Calculated properties

formula; space group; method; result
WSeS; Pnma, #62; r2SCAN; "cell volume V 247.4 Å³; number of atoms in the cell 12"
CeCo2Ge2; I4/mmm, #139; r2SCAN; cell volume V (10 atoms) 165.4 Å³
CuZrTe2; P2_1/m, #11; r²SCAN+rVV10; cell volume V (Z = 2) 197.9 Å³
Mg2Cu2AsP; Imma, #74; PBEsol; cell volume V (24 atoms) 372.6 Å³
Hf3TiO8; I-42m; PET-OMAD-S (machine-learned potential); "cell volume V 256.4 Å³; number of atoms in the cell 24"
BaSrMgAs2; Cmc2_1, #36; r²SCAN+rVV10; "cell volume V (Z = 4) 602.8 Å³; volume per atom 30.14 Å³"
Al4S2TeSe3; P1; SCAN+rVV10; "cell volume V 251.1 Å³; number of formula units Z 1"
La2RuPt; P4/mmm, #123; r2SCAN; "cell volume V 93.52 Å³; number of atoms in the cell 4"
ZrMo2O8; Pmn2_1, #31; r2SCAN; cell volume V (22 atoms) 398.9 Å³
wurtzite LiF; -; HSEsol; "cell volume V 38.84 Å³; number of formula units Z 2"
Fr2HfF6; P-3m1, #164; PET-MAD-S 1.6 (machine-learned potential); cell volume V (Z = 1) 197.4 Å³
Ta2W4Ti; R-3m; PET-OMat-S (machine-learned potential); "cell volume V (hexagonal axes) 350.3 Å³; number of atoms in the cell 21"
ScIn2GaN4; R-3m; PBEsol; "cell volume V (hexagonal axes) 273.6 Å³; number of formula units Z 3; volume per atom 11.40 Å³"
Sr2(VO)3(SeO3)5; Pnma; PBE+U; cell volume V (Z = 4) 1718 Å³
Cs3ScF6; I4/m; r2SCAN; cell volume V (Z = 2) 438.2 Å³
TaVMoC2; R3m; r²SCAN+SOC; cell volume V (hexagonal axes, Z = 3) 171.5 Å³
Mg2SnPF3; P4/mmm; LDA; "cell volume V 118.0 Å³; number of atoms in the cell 7"
BaMgCu2; R-3m, #166; r²SCAN+SOC; "cell volume V (hexagonal axes, 12 atoms) 298.0 Å³; volume per atom 24.83 Å³"
SeAtBr; P1, #1; r²SCAN+rVV10; "cell volume V 232.0 Å³; number of atoms in the cell 6"
In2GaAlO4; P-3m1, #164; PBEsol; "cell volume V 97.65 Å³; number of formula units Z 1; volume per atom 12.21 Å³"
Mo6AlSn; Pm-3, #200; TM; cell volume V (8 atoms) 126.4 Å³
LaIrSi; P2_13, #198; r2SCAN; "cell volume V 263.7 Å³; number of atoms in the cell 12"
Sc6CuTe2; P-62m, #189; HISS; cell volume V (Z = 1) 197.7 Å³
Ba2MnReO6; R-3m, #166; r²SCAN+U; "cell volume V (hexagonal axes, Z = 6) 837.0 Å³; volume per atom 13.95 Å³"